Computed values

cubic BAs; LDA; effective mass of electrons 0.30 mₑ
MgCdI4 (space group P21/m); PBE+D3(BJ); effective mass of electrons 0.31 mₑ